Computed values

Ca4AsSe2Cl [I4/mmm] by r²SCAN+rVV10 => ab-plane effective electron mass 0.39 m_e, effective electron mass in the c direction 0.46 m_e